Crystal & Space group & Method & Intrinsic electron or hole concentration at 900 K [per cm³] \\
\hline
Mg$_3$PN & P4/mbm & r2SCAN+SOC & 3e+14 \\